Calculated properties

PET-OMAD-S+D3(BJ) (machine-learned potential) predicts that monoclinic Ba2Cu2Cd2S5 (C2/m, monoclinic) has a bulk elastic modulus of 45 GPa.